Calculated properties

cubic BaSnO3 (Pm-3m) / DFT (PBEsol) / cell volume V (5 atoms): 70.18 Å³
W<sub>7</sub>Ti<sub>8</sub>Tl<sub>8</sub>TeO<sub>40</sub>F<sub>8</sub> (C2) / r²SCANh / unit cell volume: 2151 Å³ / number of formula units Z: 2